Task: estimate the r2SCAN+SOC result for Ti2CrFe (space group Fm-3m) (remark: doubtful).
Answer: net magnetic moment 1.88 μB per formula unit

Task: estimate the r2SCAN+rVV10 result for Ca2Ge2ICl5 (space group No. 166).
Answer: net magnetic moment 0.00 μB per formula unit

Q: What does optPBE-vdW give for Hf2NbMn3 (space group No. 166) (remark: another spin order may be lower)?
A: The net magnetic moment is 2.44 μB per formula unit.

Q: What does r2SCAN+U give for AlMoO3 (space group No. 160)?
A: The net magnetic moment is 0.00 μB per formula unit.

Task: estimate the r²SCAN result for Sc3Co2In3 (space group No. 189).
Answer: net magnetic moment 0.00 μB per formula unit

Task: estimate the r²SCAN result for Lu2Mn3Sb3O14 (space group No. 12).
Answer: net magnetic moment 13.99 μB per formula unit

Q: What does r²SCAN give for ScCo2As2 (space group No. 129)?
A: The net magnetic moment is 0.71 μB per formula unit.

Task: estimate the r²SCAN result for Ca2(CN2)Cl2 (space group C2/m).
Answer: net magnetic moment 0.00 μB per formula unit

Q: What does r2SCAN+SOC give for TiCoNi2 (space group P4/mmm)?
A: The net magnetic moment is 0.81 μB per formula unit.

Q: What does r2SCAN+rVV10 give for YLF (yttrium lithium fluoride)?
A: The net magnetic moment is 0.00 μB per formula unit.

Q: What does r2SCAN+rVV10 give for Cu3ScSe3 (space group R-3)?
A: The net magnetic moment is 0.00 μB per formula unit.

Q: What does r²SCAN give for Mg2Mn3CrO8 (space group No. 2) (remark: the magnetic order is undecided)?
A: The net magnetic moment is 1.00 μB per formula unit.